Calculated properties

compound, symmetry, method, cell volume V [Å³], number of atoms in the cell
Zn2GaNO2, Cmc21, PBE0, 282.6, 24